Calculated properties

BaLa2O4 in Pnma | r2SCAN meta-GGA | gap slope with pressure -22.8 meV/GPa | calculated gap slope with log volume 1.87 eV | calculated least direct gap slope with log volume 1.36 eV | hydrostatic bulk modulus 82.0 GPa